First-principles data

Within r2SCAN+rVV10, (C2H10N2)(C4H2O4) (space group P-1, #2) is found to have a dE_g/dP of -7.4 meV/GPa, a theoretical hydrostatic deformation potential of the gap (dE_g/dlnV) of 0.18 eV, a theoretical dE_g^dir/d ln V of 0.44 eV and a bulk modulus −V(∂P/∂V) of 24.2 GPa.